DFT results

DFT (PBEsol) predicts that triclinic aluminum gallium oxide (AlGa3O4) (P1, No. 1) has a unit cell volume of 121.8 Å³ and a number of formula units Z of 1.